Simulation summary

crystal, symmetry, functional, "orbital moments (spins along a, Rh) [μB]"
RhH (rhodium monohydride), "Fm-3m, no. 225", r2SCAN+SOC, 0.034